Simulation summary

* Sr2GeSe4 (space group Ama2), electrons: r²SCAN+SOC Seebeck coefficient at 300 K (doping 1e+18 per cm³) -395 μV/K, Seebeck coefficient at 300 K (doping 1e+19 per cm³) -205 μV/K, Seebeck coefficient at 300 K (doping 1e+20 per cm³) -65 μV/K
* pucherite (bismuth orthovanadate), free carriers (electrons): r²SCAN+SOC Seebeck coefficient at 300 K (doping 1e+18 per cm³) -740 μV/K, Seebeck coefficient at 300 K (doping 1e+19 per cm³) -542 μV/K, Seebeck coefficient at 300 K (doping 1e+20 per cm³) -345 μV/K, Seebeck coefficient at 300 K (doping 1e+21 per cm³) -156 μV/K
* ordered Mg0.5Zn0.5Se (space group I-42d), holes: HSE06+SOC Seebeck coefficient at 300 K (doping 1e+18 per cm³) 541 μV/K, Seebeck coefficient at 300 K (doping 1e+19 per cm³) 345 μV/K, Seebeck coefficient at 300 K (doping 1e+20 per cm³) 164 μV/K, Seebeck coefficient at 300 K (doping 1e+21 per cm³) 54 μV/K
* lanthanum aluminum telluride LaAlTe2 (space group Pm), holes: r²SCAN+SOC (remark: The undoped crystal's own electrons and holes change the coefficient by 10 μV/K or more up to 10¹⁸ per cm³ at 600 K and up to 10¹⁹ at 900 K, and the second set's often at heavier doping and lower temperature too. Those values hang on the gap, and on giving electrons and holes the same relaxation time. r2SCAN usually makes a gap too narrow. HSE06 gives these bands a gap of 0.56 eV) Seebeck coefficient at 300 K (doping 1e+18 per cm³) 328 μV/K, Seebeck coefficient at 300 K (doping 1e+19 per cm³) 160 μV/K, Seebeck coefficient at 300 K (doping 1e+20 per cm³) 60 μV/K, Seebeck coefficient at 300 K (doping 1e+21 per cm³) 36 μV/K